DFT results

r2SCAN run on AgZn with Sb on 2 of 10 Zn sites (remark: it fails the test of stability) finished: reaction volume change ΔV/V_0 (elements → compound) = -1.13 %, formation energy = 0.0370 eV/atom, formation energy relative to competing phases = 0.070 eV/atom